Simulation summary

Sc2AgGe2 [P4/mbm] by r2SCAN (remark: metallic, and in good metals electrons carry most of the heat) => B/G 1.66, longitudinal wave velocity 5.36 km s⁻¹, shear wave velocity 3.09 km s⁻¹, Debye-averaged speed of sound 3.44 km s⁻¹, Debye temperature 385 K, minimal lattice thermal conductivity (k_min) 0.91 W/(m·K)
rhombohedral Ba₄FN₂ [R3̄m, No. 166] by r2SCAN+rVV10 (remark: metallic, and in good metals electrons carry most of the heat) => B/G 4.22, longitudinal wave velocity 2.79 km s⁻¹, shear wave velocity 1.18 km s⁻¹, Debye-averaged speed of sound 1.34 km s⁻¹, Debye temperature 132 K, minimal lattice thermal conductivity (k_min) 0.31 W/(m·K)
NiIr2Zn5 [I4/mmm] by r2SCAN (remark: metallic, and in good metals electrons carry most of the heat) => B/G 3.92, longitudinal wave velocity 4.51 km s⁻¹, shear wave velocity 1.97 km s⁻¹, Debye-averaged speed of sound 2.22 km s⁻¹, Debye temperature 280 K, minimal lattice thermal conductivity (k_min) 0.84 W/(m·K)
TiNbPd2 [P4/mmm] by r2SCAN (remark: metallic, and in good metals electrons carry most of the heat) => B/G 2.74, longitudinal wave velocity 5.45 km s⁻¹, shear wave velocity 2.70 km s⁻¹, Debye-averaged speed of sound 3.03 km s⁻¹, Debye temperature 360 K, minimal lattice thermal conductivity (k_min) 0.96 W/(m·K)
monoclinic AuCaO₆Se₂ [C2/c, No. 15] by r2SCAN => B/G 2.84, longitudinal wave velocity 3.80 km s⁻¹, shear wave velocity 1.86 km s⁻¹, Debye-averaged speed of sound 2.09 km s⁻¹, Debye temperature 250 K, minimal lattice thermal conductivity (k_min) 0.68 W/(m·K)
Ca2Rh3P3 [Immm] by r2SCAN (remark: metallic, and in good metals electrons carry most of the heat) => B/G 1.93, longitudinal wave velocity 6.10 km s⁻¹, shear wave velocity 3.38 km s⁻¹, Debye-averaged speed of sound 3.76 km s⁻¹, Debye temperature 437 K, minimal lattice thermal conductivity (k_min) 1.1 W/(m·K)
Ba3Nb2MoO9 [P-3m1] by r2SCAN+U (remark: metallic, and in good metals electrons carry most of the heat) => B/G 1.81, longitudinal wave velocity 6.67 km s⁻¹, shear wave velocity 3.77 km s⁻¹, Debye-averaged speed of sound 4.19 km s⁻¹, Debye temperature 519 K, minimal lattice thermal conductivity (k_min) 1.4 W/(m·K)
orthorhombic Al₈Sr₃Zn₃ [Immm, No. 71] by r2SCAN (remark: metallic, and in good metals electrons carry most of the heat) => B/G 1.58, longitudinal wave velocity 5.18 km s⁻¹, shear wave velocity 3.03 km s⁻¹, Debye-averaged speed of sound 3.36 km s⁻¹, Debye temperature 361 K, minimal lattice thermal conductivity (k_min) 0.81 W/(m·K)